zinc germanium nitride in R3m, (11-20)-oriented surface, 8.1 Å film | LDA (remark: doubtful: it includes the strain energy of another functional's geometry) | surface energy: 1.63 J/m2
Mn2SiO5 in C2/c | r2SCAN+U | net moment: 1.00 μB/atom
RuBa2H6 in Fm-3m | r2SCAN | density: 4.89 g/cm³ | cohesive energy: 3.38 eV/atom
WMoRuO9 in P4mm, +2% biaxial strain in the (110) plane | PBEsol (remark: doubtful) | mean distance to the nearest neighbour: 1.856 Å | shortest distance from O to its first shell of neighbours: 1.812 Å | longest distance from O to its first shell of neighbours: 2.060 Å
Al2GaScN4 in P4mm, -2% uniaxial strain along [100] | PBE (remark: doubtful) | mean electronic relative permittivity: 9.275 | long-wavelength refractive index (mean over directions): 3.046
CeCsIO6 in P312 | HSE06 | calculated band gap: 3.59 eV
Ca2Mg2In in I4/mmm | r2SCAN | density: 2.87 g/cm³ | energy above competing phases: 50 meV/atom | cohesive energy: 2.27 eV/atom | states at Fermi level: 0.37 per eV per atom
Sr4SO3 in Pm-3m | PBEsol (remark: doubtful: the cell and its end members may not have kept one structure) | energy of mixing from SrO and SrS in the Fm-3m structure: 213.3 meV/atom
MoO3 in Ama2 | r2SCAN+rVV10 | bulk modulus: 63 GPa
Co2CsAs2 in I4/mmm, double counting: fixed, kelvin: 600 | PBEsol+DMFT at 600 K with a fixed double counting, paramagnetic | paramagnet's gap by DMFT: 0.0 eV | mass enhancement by DMFT: 1.3 | electronic heat capacity coefficient γ by DMFT, per formula unit: 6.9 mJ/(mol K²) | paramagnet's largest lasting local moment along one axis by DMFT: 0.1 μB | largest instantaneous local moment along one axis by DMFT: 1.44 μB
CaPd2As2 in I4/mmm | PBEsol | lowest optical phonon at the zone centre (negative if imaginary): 45.34 cm⁻¹
V2MnRb2O7 in C2/m | r2SCAN+U | volume: 16.5 Å³/atom